Ga2SeS (P2/m), -0.5% uniaxial strain along [010] by hybrid DFT (HSE06) -> calculated band gap 2.16 eV
CdGaSbS (R3m, #160), +1.5% biaxial strain in the (11-20) plane by DFT (r2SCAN) -> energy relative to the unstrained cell 3.899 meV/atom, mean in-plane stress, positive in tension 1.648 GPa
ordered Hg0.25Zn0.75Se0.5Te0.5 (P3m1, #156), -1.5% uniaxial strain along [11-20] by DFT-PBEsol -> volume 26.5 Å³/atom
Y3Ir2Cu2Si4 (Immm, #71) by DFT (r2SCAN) -> elastic constant (C44) 82.9 GPa, elastic constant (C55) 76.9 GPa, elastic constant (C66) 106 GPa